Calculated properties

MoFeNi₆ [P4/mmm]
functional: r²SCAN
number of electrons in occupied 4d states per Mo atom: 5.4
occupied Mo 4d band center relative to the Fermi level: -3.63 eV
number of electrons in occupied 3d states per Fe atom: 6.5
occupied Fe 3d band center relative to the Fermi level: -4.04 eV
number of electrons in occupied 3d states per Ni atom: 8.8
occupied Ni 3d band center relative to the Fermi level: -2.49 eV

WIr₃/GaN(101̄0) interface
functional: r²SCAN with HSE06 band edges
remark: this method failed its lab check
barrier height ΦBn: 1.26 eV
barrier height ΦBp: 1.90 eV

RbSnF₃ [P2₁/c]
functional: r²SCAN
number of electrons in occupied 2p states per F atom: 5.7
VBM-referenced center of mass of the occupied F 2p partial DOS: -3.65 eV

aluminum selenide [Cc], aluminum-site beryllium (Be_Al), Wyckoff position 4a (0.16, 0.4, 0.49)
functional: r²SCAN with HSE06 band edges
remark: further charges may be stable
ZPL (e⁻ capture at q = 0): 2.12 eV
reorganization energy for electron capture by the q = 0 defect: 0.41 eV
mean phonon energy Eph for capture of an electron by the 0 charge state: 40 meV
lower limit on the Huang–Rhys factor for electron capture by a center of charge 0: 10.1
classical barrier for nonradiative electron capture in the 0 charge state: 1.80 eV
emission maximum assuming radiative electron capture by a center of charge 0: 1.71 eV

NaMnAlF6 [P-31c]
functional: r²SCAN+U
magnitude of the Mn quadrupole coupling constant: 10.2 MHz
highest nuclear quadrupole resonance frequency of manganese: 3.05 MHz
zz component of the Al electric-field-gradient tensor in its principal axis system: 0.025 ×10²¹ V/m²
Al quadrupolar asymmetry parameter ηQ: 0.00
magnitude of the Al quadrupole coupling constant: 0.089 MHz
highest nuclear quadrupole resonance frequency of aluminum: 0.027 MHz

C₁₃H₁₂O₂ [P1̄]
functional: r²SCAN+rVV10
energy above hull (E_hull): 197 meV per atom
cohesive energy Ec: 5.10 eV/atom
calculated density: 1.38 g/cm3

NaNd₄N₂I₇ [Pna2₁]
functional: HSE06
remark: 4f levels left out
calculated E_gap: 3.59 eV

MgMn₅O₈ [I4̄m2]
functional: r²SCAN+U
calculated E_gap: 1.43 eV